Task: estimate the r²SCAN result for Ti4IrRh (P4/mmm).
Answer: conventional cell volume (Z = 1) 91.35 Å³

Q: What does SevenNet-l3i5 (machine-learned potential) give for KLiTa2O6 (R3)?
A: The cell volume V (hexagonal axes, 30 atoms) is 386.3 Å³.

Q: What does r²SCAN give for OsAl2 (I4/mmm)?
A: The cell volume is 82.80 Å³ and the number of formula units Z is 2.

Task: estimate the r²SCAN+rVV10 result for AgMgGaSe3 (Cm).
Answer: unit cell volume 300.8 Å³ and number of formula units Z 2

Task: estimate the r²SCAN result for Fe7Be5Si7 (I4mm).
Answer: volume of the conventional unit cell (Z = 2) 366.7 Å³

Q: What does PET-OMat-S (machine-learned potential) give for CsMn2P2 (I4/mmm)?
A: The unit cell volume is 217.0 Å³, the number of atoms in the cell is 10 and the volume per atom is 21.70 Å³.

Q: What does PBEsol give for NbCu2 (Immm)?
A: The unit-cell volume (6 atoms) is 80.95 Å³.

Task: estimate the r²SCAN result for BaTeO3 (P21/m).
Answer: volume of the unit cell (Z = 2) 187.7 Å³ and volume per atom 18.77 Å³

Task: estimate the PET-OMAD-S (machine-learned potential) result for PbCdSSe (Pmm2).
Answer: conventional cell volume 102.0 Å³ and number of atoms in the cell 4

Task: estimate the r²SCAN result for Cr3Ir (Pm-3n).
Answer: volume of the conventional unit cell 97.66 Å³ and number of formula units Z 2

Q: What does PBEsol give for Cr3As2O8 (P-1) (remark: not the ground state)?
A: The unit cell volume (13 atoms) is 164.5 Å³.

Task: estimate the PET-MAD-S 1.6 (machine-learned potential) result for CdAt2 (I-42d) (remark: doubtful: it relaxed to a cell whose proportions differ from the given one's by over 8%).
Answer: cell volume (12 atoms) 524.8 Å³

Q: What does r²SCAN-L give for RbAu2PTe4 (I222)?
A: The unit cell volume (16 atoms) is 569.6 Å³ and the volume per atom is 35.60 Å³.

Task: estimate the HISS result for MoRh (P2/m).
Answer: unit cell volume (6 atoms) 84.55 Å³

Task: estimate the PBEsol result for GaSnTe2 (P4/mmm).
Answer: unit cell volume 111.3 Å³ and number of formula units Z 1

Q: What does r²SCAN give for CuReO4 (I-4)?
A: The cell volume V is 272.4 Å³ and the number of atoms in the cell is 12.